Computed values

| Compound | Space group | Functional | Result |
|---|---|---|---|
| Mg2VO3 | C2/m | r2SCAN+U | magnetic moment 0.00 μB/formula unit |
| AuTaS2 | P-6m2 | DFT-PBE | net magnetisation per formula unit 0.00 μB |
| Ba3RhCrO6 | R-3c | PBE+U | magnetic moment 0.00 μB/formula unit |
| Ca2Pt2Cd | Immm | DFT-r2SCAN | magnetic moment 0.00 μB/formula unit |